stannite-type SnMgCu2S4 | r2SCAN | V/N 20.6 Å^3/atom
W3S5Te (Cm), sheet, 2 layers | revPBE | orientationally averaged effective hole mass (harmonic average) 1.340 m₀
CsBrF6 (R-3, No. 148) | r2SCAN | Fröhlich αe 12.98 | Fröhlich polaron coupling constant αh of valence-band holes 15.56 | average LO phonon energy 31 meV | clamped-ion dielectric constant ε∞ for polaron modeling 2.37 | static dielectric constant ε0 in the Fröhlich polaron model 6.4
Ti2SrBaN4 (P4mm, No. 99) | r2SCAN | crystallographic density Dx 5.12 g cm⁻³ | decomposition energy ΔEd (compound minus competing phases) 14 meV per atom | cohesive energy (E_coh) 5.60 eV/atom
CdIrKH6 (R3m, No. 160) | vdW-DF3-opt2 | total magnetic moment per atom 0.00 μB/atom
ScYSi2H2 (Amm2, No. 38) | r2SCAN | ΔHf -0.69 eV/atom
B3 AlP, at 2 GPa | rSCAN | effective mass of electrons 0.32 m₀
Be2Ir (P-62m, No. 189) | r2SCAN | ΔHf -0.57 eV/atom
MnK3Se4 (I-43m, No. 217) | r2SCAN | calculated bandgap 0.96 eV
YNaCs2I6 (Fm-3m, No. 225) | G₀W₀@r²SCAN (with r²SCAN's spin-orbit coupling added) | calculated direct QP gap (G₀W₀+SOC) 5.28 eV | calculated offset of the smallest direct gap above the band gap in G0W0 with SOC 0.00 eV
gamma-SnF2 (P41212) | r²SCAN+rVV10 | maximum phonon frequency ω_max at the Gamma point (no NAC) 448 cm⁻¹ | position of the strongest Raman peak between 120 and 400 cm⁻¹ 368 cm⁻¹ | Raman scattering efficiency of the strongest peak in the 120–400 cm⁻¹ range 104.9 10⁻⁹ per cm and steradian | total Raman efficiency S_tot in the 120–400 cm⁻¹ window without LO lines 156.3 10⁻⁹ per cm and steradian | fraction of the full spectrum's integrated Raman intensity due to the strongest line from 120 to 400 cm⁻¹ 27 %
Au3La3Sb4 (I-43d, No. 220) | r2SCAN | crystallographic density Dx 9.32 g cm⁻³ | decomposition energy ΔEd (compound minus competing phases) -69 meV per atom | cohesive energy (E_coh) 4.31 eV/atom
TiCoCsO4 (P21/m, No. 11) | r²SCAN+rVV10 | V/N 14.4 Å^3/atom
ordered Mg0.5Zn0.5Se (P-4m2, No. 115) | PBEsol | minimum optical phonon frequency ω_min at the Γ point (imaginary modes negative) 70.04 cm⁻¹ | lattice thermal conductivity at 300 K, averaged over x, y and z 12.66 W m-1 K-1 | κph(300 K) perpendicular to the c axis 13.46 W m-1 K-1 | κL along the c axis at 300 K 11.07 W m-1 K-1 | isotropic average of the lattice thermal conductivity tensor at 300 K in the absence of isotopic disorder 13.28 W m-1 K-1
Bi2Ni2ZrMg (I-42d, No. 122) | r²SCAN+rVV10 | electron density-of-states effective mass 2.03 m₀ | m*e along the lightest axis 0.54 m₀ | m*e along the heaviest axis 3.68 m₀ | energy separation to the next conduction band at the CBM 0.14 eV | m*_DOS,h 0.33 m₀ | mh* along the lightest direction 0.24 m₀
BaLuCuS3 (Cmcm) | r2SCAN | crystallographic density Dx 5.83 g cm⁻³ | cohesive energy (E_coh) 5.14 eV/atom
AsF3 (R3m, No. 160) | r²SCAN+D4 | crystallographic density Dx 3.31 g cm⁻³
TlIn2Bi2 (P-3m1) | PBEsol with the coupling to phonons | electronic specific heat coefficient γ 7.23 mJ/(mol K²)
YOCl (I4/mmm, No. 139) | HSE06 | calculated minimum direct energy gap 6.20 eV
Mg3NF3 (Pm-3m, No. 221), -1.2% biaxial strain in the (111) plane | PBE | minimum optical phonon frequency ω_min at the Γ point (imaginary modes negative) 177.2 cm⁻¹
MgAsS3 (C2/m, No. 12) | r²SCAN with independent particles and HSE06's gap, at long wavelengths | static birefringence Δn (IPA) 0.321 | zero-frequency IPA refractive index n(0) 2.35
GaInNAs (R3m, No. 160) | SevenNet-0 (machine-learned potential) | minimum optical phonon frequency ω_min at the Γ point (imaginary modes negative) 40.05 cm⁻¹
ordered Sn0.5Si0.5O2 (I-4, No. 82), -3.6% uniaxial strain along [001] | PBEsol | E_strained − E_unstrained 1.687 meV per atom | uniaxial stress σ (positive in tension) -0.700 GPa
SnLu2Te4 (Pnma, No. 62) | r²SCAN+rVV10 | calculated minimum direct energy gap 1.36 eV
KNaAl2S4 (P21) | r²SCAN+rVV10 | V/N 22.9 Å^3/atom
AlKO2 (Ima2, No. 46) | r2SCAN | ΔHf -2.79 eV/atom; vs experimental value: AlKO2 (Pbca): formation enthalpy -2.956 eV/atom (298 K)
PdCs2F6 (Fm-3m, No. 225) | r2SCAN | bulk modulus 18 GPa
PbNbC2 (P-3m1, No. 164) | PET-OMAD-S (machine-learned potential) | C11 186.9 GPa | C12 118.5 GPa | C13 17.50 GPa | C33 271.1 GPa | C44 -41.57 GPa
WGeSi (Fdd2), on the lattice of TiGeSi | LDA | calculated bandgap 0.00 eV
ZnCd2SeTe2 (I-4m2, No. 119) | PBEsol | ΔHf -0.43 eV/atom
Lu2CdS4 (Fd-3m) | Boltzmann equation in r²SCAN | avg. lattice thermal conductivity (LTC) at 300 K with the r2SCAN meta-GGA 7.35 W m-1 K-1
MoKO2N (P4mm, No. 99) | r2SCAN | total magnetic moment per atom 0.00 μB/atom